Simulation summary

| Formula | Space group | Case | Theory | Remark | Result |
|---|---|---|---|---|---|
| K3Y2ScS6 | C2/m | at 600 K | r2SCAN+rVV10 | - | lattice thermal conductivity within one 100 nm grain (a) 2.0 W/(m K); lattice thermal conductivity within one 100 nm grain (b) 1.9 W/(m K); lattice thermal conductivity within one 100 nm grain (c) 1.2 W/(m K) |
| AlC2Hf | P4/mmm, #123 | - | LDA | - | volume 11 Å³/atom |
| Si0.68Li0.21Y0.11Ox glass | - | - | r2SCAN+rVV10 | a learned potential made the glass | density 2.709 g/cm³; Young's modulus 70.841 GPa; mean coordination of the cations 4.150; mean bond length 1.791 Å; formation energy -2.997 eV/atom |
| Al2Ir3Mo(110) | P4/mmm, #123 | d_slab = 10.2 Å | HSE06 | doubtful: it includes the strain energy of another functional's geometry | surface energy 2.8 J/m2 |